{"compound": "CdBeS2", "space_group": "I-42d", "system": "interstitial H", "method": "DD-RSH-CAM", "(1+/1−) level relative to the valence band maximum [eV]": 2.65, "(1+/1−) level's depth below the conduction band minimum [eV]": 1.41}
{"compound": "silicon-I", "system": "Na–Zn complex (Naᵢ–Zn_Si)", "method": "DFT (r2SCAN)", "remark": "at or just beyond a band edge in HSE06", "(1+/0) level relative to the valence band maximum [eV]": -0.08}
{"compound": "RbNbO3", "space_group": "P4mm", "system": "C on O's site, site 2c at 0.5 0 0.6", "method": "r²SCAN with HSE06 band edges", "(4+/3+) level relative to the valence band maximum [eV]": 1.92, "(4+/3+) level's depth below the conduction band minimum [eV]": 1.14, "(1−/2−) level relative to the valence band maximum [eV]": 2.53, "(1−/2−) level's depth below the conduction band minimum [eV]": 0.53}
{"compound": "CaBa₂F₆", "space_group": "Immm", "system": "Ca-site Li (Li_Ca)", "method": "hybrid DFT (HSE06)", "remark": "further charges may be stable", "(1+/0) level relative to the valence band maximum [eV]": 0.86, "(1+/0) level's depth below the conduction band minimum [eV]": 7.80, "(0/1−) level relative to the valence band maximum [eV]": 1.44, "(0/1−) level's depth below the conduction band minimum [eV]": 7.22}
{"compound": "IGZO (InGaZnO₄)", "space_group": "P2/m", "system": "Zn–N complex (Zn_Ga–N_O), ordered alloy", "method": "PBE0", "remark": "N_O–Zn_Ga(+3) may not be converged; the host may rearrange around N_O–Zn_Ga(+2)", "(3+/2+) level relative to the valence band maximum [eV]": 1.80}
{"compound": "hafnium tetraiodide (HfI₄)", "space_group": "C2/c", "system": "missing I atom (v_I), Wyckoff position 8f (0.05, 0.37, 0.12)", "method": "r²SCAN+rVV10 with HSE06 band edges", "(1+/0) level relative to the valence band maximum [eV]": 1.89, "(1+/0) level's depth below the conduction band minimum [eV]": 0.97, "(0/1−) level relative to the valence band maximum [eV]": 2.61, "(0/1−) level's depth below the conduction band minimum [eV]": 0.26}
{"compound": "Si₂CN₄", "space_group": "Aea2", "system": "N-on-Si antisite (N_Si)", "method": "hybrid DFT (HSE06)", "(1+/0) level relative to the valence band maximum [eV]": 1.45, "(1+/0) level's depth below the conduction band minimum [eV]": 4.35, "(0/1−) level relative to the valence band maximum [eV]": 2.46, "(0/1−) level's depth below the conduction band minimum [eV]": 3.33, "(1−/2−) level relative to the valence band maximum [eV]": 3.34, "(1−/2−) level's depth below the conduction band minimum [eV]": 2.45}
{"compound": "La₄Si₂O₇Se₃", "space_group": "I4₁/amd", "system": "La-site vanadium, 16h site at (0, 0.01, 0.33)", "method": "r²SCAN with HSE06 band edges", "(1+/0) level relative to the valence band maximum [eV]": 0.24, "(1+/0) level's depth below the conduction band minimum [eV]": 3.09, "(0/1−) level relative to the valence band maximum [eV]": 1.05, "(0/1−) level's depth below the conduction band minimum [eV]": 2.28, "(1−/2−) level relative to the valence band maximum [eV]": 3.08, "(1−/2−) level's depth below the conduction band minimum [eV]": 0.25}
{"compound": "NiMgLa₂O₆", "space_group": "R3̄", "system": "Mg-site Li (Li_Mg)", "method": "hybrid DFT (HSE06)", "(1+/1−) level relative to the valence band maximum [eV]": 0.47, "(1+/1−) level's depth below the conduction band minimum [eV]": 2.21}
{"compound": "bismuth copper oxyselenide (BiCuOSe)", "space_group": "P4/nmm", "system": "Cu-on-Bi antisite (Cu_Bi)", "method": "r²SCAN with HSE06 band edges", "remark": "further charges may be stable", "(1−/2−) level relative to the valence band maximum [eV]": 0.76, "(1−/2−) level's depth below the conduction band minimum [eV]": 0.37}
{"compound": "Cd4TeSe3", "space_group": "Pmm2", "system": "Se vacancy, site 2g at 0 0.26 0.78", "method": "hybrid DFT (HSE06)", "remark": "further charges may be stable", "(2+/0) level relative to the valence band maximum [eV]": 1.01, "(2+/0) level's depth below the conduction band minimum [eV]": 0.27}
{"compound": "orthorhombic lanthanum rhodate", "system": "La-site Zr (Zr_La)", "method": "DD-RSH-CAM", "remark": "further charges may be stable", "(1+/0) level relative to the valence band maximum [eV]": 2.28, "(1+/0) level's depth below the conduction band minimum [eV]": 0.32}
{"compound": "ordered Hf₀.₅Zr₀.₅O₂", "space_group": "Pc", "system": "Si–Si complex (Si_Hf–Si_Hf), ordered alloy", "method": "DFT (r2SCAN)", "remark": "the host may rearrange around Si_Hf–Si_Hf(+2)", "(2+/1+) level relative to the valence band maximum [eV]": 0.17}
{"compound": "T-yttrium tantalate", "system": "Y self-interstitial (Yᵢ)", "method": "hybrid DFT (HSE06)", "(3+/2+) level relative to the valence band maximum [eV]": 4.17, "(3+/2+) level's depth below the conduction band minimum [eV]": 1.89, "(2+/1+) level relative to the valence band maximum [eV]": 4.34, "(2+/1+) level's depth below the conduction band minimum [eV]": 1.71}
{"compound": "SnYF₇", "space_group": "P2₁/c", "system": "Sn self-interstitial (Snᵢ)", "method": "hybrid DFT (HSE06)", "remark": "further charges may be stable", "(4+/2+) level relative to the valence band maximum [eV]": 1.67, "(4+/2+) level's depth below the conduction band minimum [eV]": 6.00, "(2+/0) level relative to the valence band maximum [eV]": 5.00, "(2+/0) level's depth below the conduction band minimum [eV]": 2.67}
{"compound": "ordered Mg₀.₅Hg₀.₅S", "space_group": "P3m1", "system": "Hg-on-S antisite (Hg_S), site 1a: 0 0 0.63", "method": "hybrid DFT (HSE06)", "(2+/0) level relative to the valence band maximum [eV]": 1.51, "(2+/0) level's depth below the conduction band minimum [eV]": 0.22}